## clinopyroxene CaFeSi2O6
r²SCAN+U results
cell volume (Z = 4): 452.4 Å³

## Sr2AlGeAs (space group P21/m)
PET-OMat-S (machine-learned potential) results
volume of the conventional unit cell: 302.0 Å³
number of atoms in the cell: 10

## Nb6SnBi (space group Pm-3)
r²SCAN results
volume of the conventional unit cell: 151.5 Å³
number of formula units Z: 1

## InGaAl4P6 (space group P3m1)
PBEsol results
conventional cell volume: 254.1 Å³
number of formula units Z: 1

## Li2RuZnC6N6 (space group Fm-3m)
r²SCAN results
volume of the conventional unit cell (Z = 4): 1180 Å³
volume per atom: 18.44 Å³

## Sr2AuScO4 (space group Imma)
r²SCAN results
volume of the conventional unit cell (32 atoms): 535.4 Å³

## Cs5KAs2 (space group P-6m2)
r²SCAN results
cell volume V (8 atoms): 374.7 Å³
volume per atom: 46.84 Å³

## GaAlTe3 (space group Cc)
r²SCAN+rVV10 results
cell volume (Z = 4): 628.6 Å³

## ε-Cu3Sn (space group Cmcm)
r²SCAN results
volume of the conventional unit cell: 1122 Å³
number of formula units Z: 20
volume per atom: 14.03 Å³

## VTi5ZrN7 (space group R3m)
r²SCAN results
conventional cell volume (hexagonal axes): 408.1 Å³
number of atoms in the cell: 42
volume per atom: 9.717 Å³

## Na2CdSiS2Se2 (space group Fmm2)
HSE06 results
cell volume (32 atoms): 839.2 Å³
volume per atom: 26.22 Å³

## Ti3NiPd2Ge3 (space group Amm2)
PBEsol results
unit-cell volume (Z = 2): 263.7 Å³
volume per atom: 14.65 Å³

## LaHgAl3 (space group I4mm)
SevenNet-0 (machine-learned potential) results
volume of the unit cell (Z = 2): 221.5 Å³
volume per atom: 22.15 Å³

## WMo3S8 (space group P-6m2)
r²SCAN+rVV10 results
volume of the unit cell (12 atoms): 216.7 Å³
volume per atom: 18.06 Å³

## VPt2NiSi2 (space group Pmc21)
SevenNet-0 (machine-learned potential) results
unit cell volume: 165.5 Å³
number of formula units Z: 2

## VO2(M1) (space group P21/c)
r²SCAN+U results
cell volume V: 118.6 Å³
number of formula units Z: 4

## Pd3PtGeSi3 (space group Pm)
PBEsol results
volume of the conventional unit cell: 119.6 Å³
number of atoms in the cell: 8
volume per atom: 14.95 Å³

## ScIn3O6 (space group Pc)
MACE-MPA-0 (machine-learned potential) results
cell volume V: 250.0 Å³
number of atoms in the cell: 20

## NdZnAsO (space group P4/nmm)
r²SCAN results
unit cell volume: 147.3 Å³
number of atoms in the cell: 8

## Ga2SeSTe (space group Cc)
PBEsol results
volume of the conventional unit cell (Z = 4): 533.0 Å³

## CoFe2Zn (space group P4mm)
HSE06 results
remark: doubtful
unit cell volume: 50.71 Å³
number of atoms in the cell: 4
volume per atom: 12.68 Å³

## Zr4CuGa (space group I422)
SevenNet-0 (machine-learned potential) results
unit-cell volume: 239.7 Å³
number of atoms in the cell: 12

## MnAl2Cl8 (space group C2/m)
r²SCAN+U results
unit cell volume: 623.7 Å³
number of atoms in the cell: 22
volume per atom: 28.35 Å³

## ScHgIn2 (space group P4/mmm)
MACE-MPA-0 (machine-learned potential) results
cell volume V: 91.34 Å³
number of atoms in the cell: 4
volume per atom: 22.83 Å³